Computed values

At the r2SCAN level, Hf2WSi2 (space group P4/mbm) shows a calculated band gap E_g of 0.00 eV.
At the r2SCAN level, Fe2Rh3Pt4 (space group C2/m, #12) shows a net magnetization of 0.00 μ_B/atom.
At the r2SCAN level, the 119Sn Mössbauer spectrum of Mg14ZrSn (space group P-6m2, #187) shows an isomer shift at Sn nuclei (CaSnO3 or SnO2 standard) of 2.17 mm/s, an electric quadrupole splitting at the tin nucleus of 0.26 mm/s, a V_zz(Sn) of -3.15 ×10²¹ V/m² and a Sn quadrupolar asymmetry parameter η_Q of 0.00.
According to r²SCAN+U+rVV10, K3Ti2Cl9 (space group Cmc2_1, #36) has a nearest-neighbour bond length d(Ti–Cl) of 2.31 Å and a nearest-neighbour bond length d(K–Cl) of 3.19 Å.